Simulation summary

When Tb<sub>2</sub>Ni<sub>12</sub>As<sub>7</sub> (P-6) is calculated with r2SCAN, the 4p orbital population per As atom (occupied states) is 3.8 and the As 4p-band center vs. E<sub>F</sub> (occupied states) is -5.02 eV.
We ran r2SCAN on Mg2Pd5Pt (Pbam) and found that its 4d orbital population per Pd atom (occupied states) is 9.4, its Pd 4d-band center vs. E<sub>F</sub> (occupied states) is -2.66 eV, its 5d orbital population per Pt atom (occupied states) is 9.2 and its Pt 5d-band center vs. E<sub>F</sub> (occupied states) is -2.94 eV.
When Bi<sub>2</sub>MnCrO<sub>6</sub> (P1) is calculated with r²SCAN+U, the 6s orbital population per Bi atom (occupied states) is 1.8, the occupied Bi 6s band centre relative to the VBM is -9.16 eV, the 6p orbital population per Bi atom (occupied states) is 1.3, the occupied Bi 6p band centre relative to the VBM is -4.48 eV, the 3d orbital population per Mn atom (occupied states) is 4.9 and the occupied Mn 3d band centre relative to the VBM is -4.06 eV.
We ran r²SCAN+U on Ba<sub>7</sub>Ca<sub>2</sub>Mn<sub>3</sub>V<sub>2</sub>O<sub>20</sub> (R-3m) and found that its 2p orbital population per O atom (occupied states) is 5.1 and its occupied O 2p band centre relative to the VBM is -2.56 eV.
We ran r²SCAN+rVV10 on Ba<sub>3</sub>Sr<sub>3</sub>As<sub>2</sub>P<sub>4</sub> (P-62m) and found that its 5p orbital population per Ba atom (occupied states) is 6.0, its occupied Ba 5p band centre relative to the VBM is -12.90 eV, its 4s orbital population per As atom (occupied states) is 1.7, its occupied As 4s band centre relative to the VBM is -9.79 eV, its 4p orbital population per As atom (occupied states) is 4.5 and its occupied As 4p band centre relative to the VBM is -1.77 eV.
When C10H12N2O8S2 (P-1) is calculated with r²SCAN+rVV10, the 2p orbital population per C atom (occupied states) is 2.8, the occupied C 2p band centre relative to the VBM is -4.43 eV, the 1s orbital population per H atom (occupied states) is 0.7, the occupied H 1s band centre relative to the VBM is -5.69 eV, the 2p orbital population per O atom (occupied states) is 4.7 and the occupied O 2p band centre relative to the VBM is -2.78 eV.
We ran r2SCAN on VIr (Cmmm) and found that its 3d orbital population per V atom (occupied states) is 3.9, its V 3d-band center vs. E<sub>F</sub> (occupied states) is -2.40 eV, its 5d orbital population per Ir atom (occupied states) is 7.9 and its Ir 5d-band center vs. E<sub>F</sub> (occupied states) is -3.74 eV.
We ran r²SCAN+rVV10 on C<sub>24</sub>H<sub>26</sub>N<sub>4</sub>Ni<sub>2</sub>O<sub>16</sub> (P-1) and found that its 2p orbital population per C atom (occupied states) is 2.5, its occupied C 2p band centre relative to the VBM is -5.54 eV, its 2p orbital population per O atom (occupied states) is 4.8 and its occupied O 2p band centre relative to the VBM is -4.32 eV.
We ran r2SCAN on Fe<sub>5</sub>Al (Cmmm) and found that its 3d orbital population per Fe atom (occupied states) is 6.8, its Fe 3d-band center vs. E<sub>F</sub> (occupied states) is -2.52 eV, its 3p orbital population per Al atom (occupied states) is 2.7 and its Al 3p-band center vs. E<sub>F</sub> (occupied states) is -3.88 eV.
We ran r²SCAN+rVV10 on AgSn<sub>2</sub>TeS<sub>3</sub> (R-3m) and found that its 4d orbital population per Ag atom (occupied states) is 9.8, its occupied Ag 4d band centre relative to the VBM is -3.96 eV, its 5s orbital population per Sn atom (occupied states) is 1.4, its occupied Sn 5s band centre relative to the VBM is -7.48 eV, its 5p orbital population per Sn atom (occupied states) is 1.9 and its 5s orbital population per Te atom (occupied states) is 1.8.
When La<sub>12</sub>Ni<sub>6</sub>Al (Im-3) is calculated with r2SCAN, the 3p orbital population per Al atom (occupied states) is 2.2 and the Al 3p-band center vs. E<sub>F</sub> (occupied states) is -1.23 eV.
When La<sub>12</sub>Co<sub>6</sub>In (Im-3) is calculated with r2SCAN, the 5d orbital population per La atom (occupied states) is 2.3, the La 5d-band center vs. E<sub>F</sub> (occupied states) is -1.46 eV, the 4f orbital population per La atom (occupied states) is 0.2, the La 4f-band center vs. E<sub>F</sub> (occupied states) is -1.14 eV, the 3d orbital population per Co atom (occupied states) is 7.9 and the Co 3d-band center vs. E<sub>F</sub> (occupied states) is -1.70 eV.
We ran r2SCAN on La6Ir3Se (P21/m) and found that its 5d orbital population per La atom (occupied states) is 2.1, its La 5d-band center vs. E<sub>F</sub> (occupied states) is -2.38 eV, its 4f orbital population per La atom (occupied states) is 0.2, its La 4f-band center vs. E<sub>F</sub> (occupied states) is -2.41 eV, its 5d orbital population per Ir atom (occupied states) is 8.0 and its Ir 5d-band center vs. E<sub>F</sub> (occupied states) is -2.78 eV.
When Cd<sub>4</sub>SiSe<sub>6</sub> (Cc) is calculated with r²SCAN+rVV10, the 4d orbital population per Cd atom (occupied states) is 10, the occupied Cd 4d band centre relative to the VBM is -7.88 eV, the 3p orbital population per Si atom (occupied states) is 2.3, the 4p orbital population per Se atom (occupied states) is 4.9 and the occupied Se 4p band centre relative to the VBM is -2.06 eV.
We ran r²SCAN+rVV10 on C<sub>23</sub>H<sub>16</sub>O (P-1) and found that its 2p orbital population per C atom (occupied states) is 2.8, its occupied C 2p band centre relative to the VBM is -4.77 eV, its 1s orbital population per H atom (occupied states) is 0.7, its occupied H 1s band centre relative to the VBM is -5.81 eV, its 2p orbital population per O atom (occupied states) is 4.6 and its occupied O 2p band centre relative to the VBM is -3.68 eV.
We ran r2SCAN on Mo<sub>3</sub>Ru<sub>2</sub>N (P4<sub>1</sub>32) and found that its 4d orbital population per Mo atom (occupied states) is 5.0, its Mo 4d-band center vs. E<sub>F</sub> (occupied states) is -3.03 eV, its 4d orbital population per Ru atom (occupied states) is 7.1, its Ru 4d-band center vs. E<sub>F</sub> (occupied states) is -3.13 eV, its 2p orbital population per N atom (occupied states) is 4.0 and its N 2p-band center vs. E<sub>F</sub> (occupied states) is -6.32 eV.
We ran r2SCAN on ZnB3O4(OH)3 (No. 14) and found that its 3d orbital population per Zn atom (occupied states) is 9.9, its occupied Zn 3d band centre relative to the VBM is -3.89 eV, its 1s orbital population per H atom (occupied states) is 0.4, its occupied H 1s band centre relative to the VBM is -6.56 eV, its 2p orbital population per B atom (occupied states) is 1.1 and its occupied B 2p band centre relative to the VBM is -5.47 eV.
When Sc<sub>3</sub>Rh<sub>2</sub> (P4/mmm) is calculated with r2SCAN, the 3d orbital population per Sc atom (occupied states) is 1.8, the Sc 3d-band center vs. E<sub>F</sub> (occupied states) is -2.07 eV, the 4d orbital population per Rh atom (occupied states) is 8.4 and the Rh 4d-band center vs. E<sub>F</sub> (occupied states) is -2.93 eV.
When Rh<sub>4</sub>PdGa<sub>3</sub> (P4/mmm) is calculated with r2SCAN, the 4p orbital population per Ga atom (occupied states) is 2.0 and the Ga 4p-band center vs. E<sub>F</sub> (occupied states) is -4.21 eV.
We ran r2SCAN on LaMgRhSn<sub>2</sub> (P4/nmm) and found that its 5s orbital population per Sn atom (occupied states) is 1.4, its Sn 5s-band center vs. E<sub>F</sub> (occupied states) is -7.64 eV, its 5p orbital population per Sn atom (occupied states) is 3.1 and its Sn 5p-band center vs. E<sub>F</sub> (occupied states) is -2.56 eV.
When Rb<sub>2</sub>USi<sub>4</sub>O<sub>12</sub> (P-1) is calculated with r2SCAN, the 4p orbital population per Rb atom (occupied states) is 6.0, the occupied Rb 4p band centre relative to the VBM is -8.67 eV, the 6d orbital population per U atom (occupied states) is 1.7, the occupied U 6d band centre relative to the VBM is -2.93 eV, the 5f orbital population per U atom (occupied states) is 2.6 and the occupied U 5f band centre relative to the VBM is -1.40 eV.
When SrIrGa<sub>3</sub> (I4mm) is calculated with r2SCAN, the 5d orbital population per Ir atom (occupied states) is 8.2, the Ir 5d-band center vs. E<sub>F</sub> (occupied states) is -2.52 eV, the 4s orbital population per Ga atom (occupied states) is 1.2, the Ga 4s-band center vs. E<sub>F</sub> (occupied states) is -6.33 eV, the 4p orbital population per Ga atom (occupied states) is 2.2 and the Ga 4p-band center vs. E<sub>F</sub> (occupied states) is -3.07 eV.
We ran r²SCAN+rVV10 on RbHg<sub>2</sub>InBr<sub>8</sub> (P-1) and found that its 4p orbital population per Rb atom (occupied states) is 6.0, its occupied Rb 4p band centre relative to the VBM is -9.36 eV, its 5d orbital population per Hg atom (occupied states) is 10, its occupied Hg 5d band centre relative to the VBM is -5.75 eV, its 5s orbital population per In atom (occupied states) is 0.9 and its occupied In 5s band centre relative to the VBM is -5.83 eV.
When C<sub>18</sub>H<sub>16</sub>Cl<sub>2</sub>N<sub>4</sub>Pd (P-1) is calculated with r²SCAN+rVV10, the 2p orbital population per C atom (occupied states) is 2.8, the occupied C 2p band centre relative to the VBM is -4.92 eV, the 3p orbital population per Cl atom (occupied states) is 5.5 and the occupied Cl 3p band centre relative to the VBM is -1.70 eV.
We ran r²SCAN+rVV10 on K5CoO2S (P4/mmm) and found that its 3p orbital population per K atom (occupied states) is 5.9, its occupied K 3p band centre relative to the VBM is -14.93 eV, its 3d orbital population per Co atom (occupied states) is 7.5, its occupied Co 3d band centre relative to the VBM is -1.79 eV, its 2p orbital population per O atom (occupied states) is 5.2 and its occupied O 2p band centre relative to the VBM is -3.67 eV.
We ran r2SCAN on CoNi<sub>3</sub>Ga<sub>4</sub> (I4/mmm) and found that its 4p orbital population per Ga atom (occupied states) is 2.4 and its Ga 4p-band center vs. E<sub>F</sub> (occupied states) is -4.82 eV.
When Pb4Pt2Sb2O13 (Imm2) is calculated with r2SCAN, the 6s orbital population per Pb atom (occupied states) is 1.8, the occupied Pb 6s band centre relative to the VBM is -6.80 eV, the 6p orbital population per Pb atom (occupied states) is 1.0, the occupied Pb 6p band centre relative to the VBM is -4.37 eV, the 5d orbital population per Pt atom (occupied states) is 7.6 and the occupied Pt 5d band centre relative to the VBM is -4.40 eV.
When Bi<sub>2</sub>GaSe<sub>4</sub>Cl (C2/m) is calculated with r²SCAN+rVV10, the 4p orbital population per Se atom (occupied states) is 4.4, the occupied Se 4p band centre relative to the VBM is -2.14 eV, the 3p orbital population per Cl atom (occupied states) is 5.6 and the occupied Cl 3p band centre relative to the VBM is -2.30 eV.
When RbK(OH)Cl (P2<sub>1</sub>/m) is calculated with r2SCAN, the 1s orbital population per H atom (occupied states) is 0.3, the occupied H 1s band centre relative to the VBM is -3.77 eV, the 3p orbital population per Cl atom (occupied states) is 5.8 and the occupied Cl 3p band centre relative to the VBM is -1.55 eV.
We ran r2SCAN on Yb5CuSn3 (P63/mcm) and found that its 5s orbital population per Sn atom (occupied states) is 1.2, its Sn 5s-band center vs. E<sub>F</sub> (occupied states) is -7.06 eV, its 5p orbital population per Sn atom (occupied states) is 2.9 and its Sn 5p-band center vs. E<sub>F</sub> (occupied states) is -1.61 eV.
We ran r²SCAN+rVV10 on C14H14O2Se (P-1) and found that its 2p orbital population per C atom (occupied states) is 2.8, its occupied C 2p band centre relative to the VBM is -5.04 eV, its 1s orbital population per H atom (occupied states) is 0.7, its occupied H 1s band centre relative to the VBM is -5.76 eV, its 2p orbital population per O atom (occupied states) is 4.6 and its occupied O 2p band centre relative to the VBM is -4.24 eV.
When FeHf<sub>4</sub>S<sub>8</sub> (C2/m) is calculated with r2SCAN, the 3d orbital population per Fe atom (occupied states) is 6.6, the Fe 3d-band center vs. E<sub>F</sub> (occupied states) is -2.86 eV, the 5d orbital population per Hf atom (occupied states) is 2.7, the 3p orbital population per S atom (occupied states) is 4.6 and the S 3p-band center vs. E<sub>F</sub> (occupied states) is -4.38 eV.